Q: What does r²SCAN+rVV10 with HSE06 band edges give for a Tb dopant on a Cd site in Mg2CdTe3 (#9) (at the chemical potential limit most favorable to the defect)?
A: The defect formation energy at the valence band maximum (q = +1) is -0.25 eV, the defect formation energy at the valence band maximum (q = -1) is 4.41 eV and the defect formation energy at the valence band maximum (q = -2) is 7.89 eV.

Task: estimate the r²SCAN with HSE06 band edges result for a Mg dopant on a Ga site in ordered Ga0.875Al0.125P (#216) (Wyckoff site 24g, x = 0.0, y = 0.25, z = 0.25, growth conditions minimizing the defect's E_form).
Answer: defect formation energy at the valence band maximum (q = 0) 1.50 eV and defect formation energy at the valence band maximum (q = -1) 1.57 eV

Q: What does r²SCAN with HSE06 band edges give for C on Sb's site in Pa3Rh3Sb4 (I-43d) (in the growth that favours it most)?
A: The defect formation energy at the valence band maximum (q = -1) is 4.04 eV.

Task: estimate the r²SCAN+rVV10 with HSE06 band edges result for Cr on Cu's site in Cu2In2Te3S (C2) (in the growth that favours it most).
Answer: defect formation energy at the valence band maximum (q = +1) 1.10 eV, defect formation energy at the valence band maximum (q = 0) 1.60 eV and defect formation energy at the valence band maximum (q = -2) 4.31 eV